Simulation summary

## CuMg2(PO4)2 (P-1), (011) surface, ending in Mg over O
DFT-r2SCAN results
filled surface states above valence top: 0.38 eV
tensile surface stress averaged over directions: -1.8 N/m

## Ge2ON2(110) surface (Cmc2_1), top layer GeN, then O
DFT-r2SCAN results
filled surface states above valence top: 0.48 eV
empty surface states below conduction bottom: 0.20 eV
tensile surface stress averaged over directions: -1.0 N/m

## cadmium thioindate(110) surface (Fd-3m), top layer a half layer of S, then a half layer of In, a half layer of S and CdInS2
DFT-r2SCAN results
filled surface states above valence top: 0.61 eV
tensile surface stress averaged over directions: 0.0 N/m

## CsN3O4 (Pca21), (110) surface, ending in Cs over O and Cs
DFT-r2SCAN results
filled surface states above valence top: 0.40 eV
empty surface states below conduction bottom: 0.24 eV
tensile surface stress averaged over directions: 0.0 N/m

## Na5H29I2O24(101) surface (P-1), top layer 3 H, then H
r²SCAN+rVV10 results
filled surface states above valence top: 0.30 eV
tensile surface stress averaged over directions: 0.5 N/m

## Ba2Y3Si2O8F5(100) surface (Pba2), top layer F, then O
DFT-r2SCAN results
filled surface states above valence top: 1.11 eV
empty surface states below conduction bottom: 0.28 eV
tensile surface stress averaged over directions: 1.2 N/m

## Rb2PtC2 (P-3m1), (11-20) surface, ending in Rb2PtC2 over Rb2PtC2
DFT-r2SCAN results
filled surface states above valence top: 0.48 eV
tensile surface stress averaged over directions: 0.0 N/m

## wurtzite cuprous hydride(21-30) surface, top layer CuH, then CuH
DFT-r2SCAN results
filled surface states above valence top: 0.12 eV
tensile surface stress averaged over directions: 0.3 N/m

## FeNbF6 (P-1), (-111) surface, ending in F over 2 F
r²SCAN+U results
filled surface states above valence top: 0.16 eV
tensile surface stress averaged over directions: 0.0 N/m

## Cs2ReO3Cl3(100) surface (Pnma), top layer Cs, then O
r²SCAN+rVV10 results
filled surface states above valence top: 0.30 eV
tensile surface stress averaged over directions: 0.1 N/m

## SrGd2O4(001) surface (Pnma), top layer O, then O and Sr
DFT-r2SCAN results
filled surface states above valence top: 0.25 eV
empty surface states below conduction bottom: 0.28 eV
tensile surface stress averaged over directions: -0.3 N/m